Simulation summary

| crystal | symmetry | method | theoretical density [g/cm3] | decomposition energy ΔEd (compound minus competing phases) [meV per atom] | E_coh per atom [eV atom⁻¹] | DOS at EF [per eV per atom] |
|---|---|---|---|---|---|---|
| Sc2CCl | P63/mmc | DFT-r2SCAN | 3.62 | -12 | 5.64 | 0.48 |